{"formula": "InCaSi", "sg": "No. 156", "case": "spin-orbit: if heavy", "xc": "r²SCAN with the coupling to phonons", "electronic heat capacity coefficient calculated with r2SCAN, after any correction for spin-orbit interaction [mJ/(mol K²)]": 5.05}
{"formula": "PtPdNb6", "sg": "No. 200", "xc": "Eliashberg theory (on r²SCAN's linear response, with PBEsol's spin-orbit correction)", "electronic heat capacity coefficient calculated with r2SCAN, after any correction for spin-orbit interaction [mJ/(mol K²)]": 34.39, "anisotropic Eliashberg T_c (r2SCAN, with any spin-orbit correction) [K]": 11.6, "λ_ep": 1.12, "superconducting T_c within the isotropic approximation to Eliashberg theory [K]": 12.0, "relative spread of the superconducting gap over the Fermi surface (r2SCAN, with any SOC correction) [%]": 27, "London magnetic penetration depth of the defect-free crystal (r2SCAN plus any SOC correction) [nm]": 111}
{"formula": "Ti3C2N", "sg": "No. 71", "xc": "r²SCAN with the coupling to phonons", "electronic heat capacity coefficient calculated with r2SCAN, after any correction for spin-orbit interaction [mJ/(mol K²)]": 4.84}
{"formula": "WB4", "sg": "No. 194", "xc": "Eliashberg theory (on r²SCAN's linear response, with PBEsol's spin-orbit correction)", "electronic heat capacity coefficient calculated with r2SCAN, after any correction for spin-orbit interaction [mJ/(mol K²)]": 1.35, "anisotropic Eliashberg T_c (r2SCAN, with any spin-orbit correction) [K]": 0.0, "λ_ep": 0.20, "superconducting T_c within the isotropic approximation to Eliashberg theory [K]": 0.0, "product λ⟨ω²⟩ of EPC constant and mean square phonon frequency in r2SCAN, with any SOC correction [meV²]": 877, "logarithmic moment ω_log of the Eliashberg spectral function at the r2SCAN level, after any spin-orbit correction [meV]": 46.4}
{"formula": "GaV4C3", "sg": "No. 194", "xc": "r²SCAN with the coupling to phonons", "electronic heat capacity coefficient calculated with r2SCAN, after any correction for spin-orbit interaction [mJ/(mol K²)]": 8.76}
{"formula": "YCBr", "sg": "No. 12", "xc": "r²SCAN with the coupling to phonons", "electronic heat capacity coefficient calculated with r2SCAN, after any correction for spin-orbit interaction [mJ/(mol K²)]": 2.98}
{"formula": "GaCuSr2", "sg": "No. 160", "xc": "r²SCAN with the coupling to phonons", "electronic heat capacity coefficient calculated with r2SCAN, after any correction for spin-orbit interaction [mJ/(mol K²)]": 9.43}